Computed values

SnSSe [P21/m, no. 11]
functional: r2SCAN+rVV10
volume per atom: 24.8 Å³ per atom